First-principles data

According to derived from HSE06 and from the Bethe-Salpeter equation (on r2SCAN's bands), Ba2GeSiO6 in No. 8 has a lowest singlet excitation energy from the smallest HSE06 direct band gap less the exciton binding energy of 4.74 eV.